Computed values

Task: estimate the DFT-r2SCAN result for Ag$_{2}$SbTe (No. 38).
Answer: density 8.05 g/cm³

When PuSb (fcc, Fm-3m) is measured, the density is 9.86 g/cm³.
Task: estimate the r2SCAN+rVV10 result for PuSb (P4/mmm) (remark: elastically unstable).
Answer: density 11.2 g/cm³

In the lab, CaF2 (Fm-3m) shows a density of 3.18 g/cm³ (CaF2 type) and a cohesive energy of 1548 kJ/mol.
Task: estimate the DFT-r2SCAN result for CaF2 (Fm-3m).
Answer: density 3.22 g/cm³ and cohesive energy 5.53 eV/atom

Q: What does r2SCAN+rVV10 give for MgGeO$_{2}$ (No. 186)?
A: The density is 3.913 g/cm³, the mean distance to the nearest neighbour is 1.983 Å, the lattice constant a is 3.233 Å, the lattice constant c is 12.09 Å and the mean distance from the O site to its first shell of neighbours is 2.004 Å.

Task: estimate the DFT-r2SCAN result for Ni$_{2}$La$_{3}$Si$_{7}$ (No. 65).
Answer: density 5.43 g/cm³

Q: What does HSEsol give for In$_{4}$Cd$_{7}$Ag$_{4}$LiSe$_{15}$I (No. 1)?
A: The density is 5.61 g/cm³ and the energy above competing phases is 26 meV/atom.

Q: What does DFT-r2SCAN give for In$_{2}$Ti$_{3}$N (No. 160)?
A: The density is 6.49 g/cm³, the energy above competing phases is 204 meV/atom, the cohesive energy is 4.63 eV/atom and the states at Fermi level is 0.66 per eV per atom.

Q: What does DFT-r2SCAN give for CoPdSb (P4/nmm)?
A: The density is 9.95 g/cm³, the energy above competing phases is 183 meV/atom, the cohesive energy is 3.89 eV/atom and the states at Fermi level is 0.23 per eV per atom.

Task: estimate the r2SCAN+rVV10 result for amorphous Hf$_{28.6}$Si$_{3.4}$Al$_{1.7}$O$_{66.4}$ (remark: a learned potential made the glass).
Answer: density 8.57 g/cm³

Q: What does r2SCAN+rVV10 give for amorphous Ba$_{14.9}$Zr$_{12.9}$La$_{12.5}$O$_{59.6}$ (remark: a learned potential made the glass)?
A: The density is 5.594 g/cm³, the Young's modulus is 66.848 GPa, the mean coordination of the cations is 6.250, the mean bond length is 2.465 Å and the formation energy is -3.473 eV/atom.

Q: What does DFT-r2SCAN give for Mn4CoGa (P42/mmc)?
A: The density is 7.16 g/cm³, the energy above competing phases is -3 meV/atom, the cohesive energy is 3.63 eV/atom and the states at Fermi level is 0.38 per eV per atom.

Task: estimate the DFT-r2SCAN result for Mo$_{2}$Zr$_{2}$C$_{3}$ (No. 12).
Answer: density 7.40 g/cm³, energy above competing phases 6 meV/atom, cohesive energy 7.12 eV/atom and states at Fermi level 0.43 per eV per atom

Task: estimate the DFT-r2SCAN result for GaCu$_{3}$ (No. 225).
Answer: density 8.892 g/cm³, mean distance to the nearest neighbour 2.509 Å, lattice constant a 5.794 Å and mean distance from the Ga site to its 8 nearest neighbours 2.509 Å

Q: What does DFT-PBEsol give for PtAu3Pd3Al (C2/c)?
A: The density is 15.32 g/cm³, the mean distance to the nearest neighbour is 2.732 Å, the lattice constant a is 5.628 Å, the lattice constant b is 15.52 Å, the lattice constant c is 5.621 Å and the β of the conventional cell is 91.53 °.

Q: What does r2SCAN+rVV10 give for IrZrPtS$_{5}$ (No. 11)?
A: The density is 6.78 g/cm³, the energy above competing phases is 56 meV/atom and the cohesive energy is 5.33 eV/atom.

Q: What does r2SCAN+rVV10 give for amorphous Hf$_{12.5}$Zr$_{8.6}$Lu$_{7.9}$Al$_{6.8}$O$_{64.2}$ (remark: a learned potential made the glass)?
A: The density is 7.555 g/cm³, the Young's modulus is 146.822 GPa, the mean coordination of the cations is 6.121, the mean bond length is 2.103 Å and the formation energy is -3.631 eV/atom.

Q: What does r2SCAN+rVV10 give for C$_{10}$H$_{8}$Cl$_{4}$O$_{6}$Pb (No. 15)?
A: The density is 2.40 g/cm³.

Task: estimate the DFT-r2SCAN result for Fe$_{3}$ZrGe$_{2}$ (No. 194).
Answer: density 7.66 g/cm³, energy above competing phases 38 meV/atom, cohesive energy 4.88 eV/atom and states at Fermi level 0.58 per eV per atom

Task: estimate the DFT-r2SCAN result for Sn$_{2}$BaO$_{3}$ (No. 15).
Answer: density 5.59 g/cm³, energy above competing phases 83 meV/atom and cohesive energy 4.82 eV/atom

Task: estimate the r2SCAN+rVV10 result for Pr$_{2}$B$_{4}$O$_{8}$ICl (No. 1).
Answer: density 4.47 g/cm³ and energy above competing phases 39 meV/atom

Q: What does DFT-r2SCAN give for amorphous Co53Fe27B12Si8 (remark: a learned potential made the glass)?
A: The density is 7.845 g/cm³, the mean coordination is 12.325, the mean bond length is 2.471 Å and the formation energy is -0.025 eV/atom.

Q: What does r2SCAN+rVV10 give for IrSe2 (P21/c) (no spin)?
A: The density is 9.20 g/cm³ and the cohesive energy is 4.68 eV/atom.

Q: What does r2SCAN+rVV10 give for amorphous Hf$_{10.8}$Si$_{10.8}$Ta$_{10.1}$O$_{68.4}$ (remark: a learned potential made the glass)?
A: The density is 6.151 g/cm³, the Young's modulus is 86.974 GPa, the mean coordination of the cations is 5.142, the mean bond length is 1.915 Å and the formation energy is -3.200 eV/atom.

Q: What does r2SCAN+rVV10 give for InK$_{15}$Rb$_{16}$O$_{8}$Cl$_{16}$ (No. 8)?
A: The density is 2.74 g/cm³, the energy above competing phases is 47 meV/atom and the cohesive energy is 3.10 eV/atom.